Calculations on Li5BeMn2N3S in Pc with r²SCAN yield a volume of the unit cell of 262.8 Å³ and a number of formula units Z of 2. With r²SCAN, we obtain for Pd2TiIn in Fm-3m a volume of the unit cell (Z = 4) of 262.2 Å³ and a volume per atom of 16.39 Å³.